DFT results

At the r2SCAN level, CsLiAu$_2$Te$_2$ (#66) shows a net magnetic moment of 0.00 μB/formula unit.

According to r2SCAN+rVV10, La$_2$CdS$_2$I$_4$ (#166) has a net magnetic moment of 0.00 μB/formula unit.

According to PBEsol, Co3Cu3Sn2 (R3m) (remark: another spin order may be lower) has a net magnetic moment of 2.53 μB/formula unit.

At the MGGAC level, Tl2VI5Br (I4mm) (remark: another spin order may be lower) shows a net magnetic moment of 1.00 μB/formula unit.

According to r2SCAN, CsTlSr2Cl6 (I4/mmm) has a net magnetic moment of 0.00 μB/formula unit.

According to r2SCAN, Ti$_6$CrCo$_5$ (#65) has a net magnetic moment of 3.02 μB/formula unit.

According to r2SCAN+rVV10, RbNaSr$_3$Ir$_8$Si$_8$ (#107) has a net magnetic moment of 0.00 μB/formula unit.

At the r2SCAN level, MnPd$_2$Cu (#225) shows a net magnetic moment of 4.6 μB/formula unit.

At the vdW-DF3-opt2 level, Bi$_2$CuO$_2$Br$_3$ (#63) shows a net magnetic moment of 0.00 μB/formula unit.

According to r2SCAN+rVV10, nickel dioxide (NiO$_2$) (#58) has a net magnetic moment of 0.00 μB/formula unit.

According to r2SCAN, NaAcPd2 (Fm-3m) has a net magnetic moment of 0.00 μB/formula unit.

At the r2SCAN+rVV10 level, Cs$_2$TcI$_6$ (#225) shows a net magnetic moment of 0.00 μB/formula unit.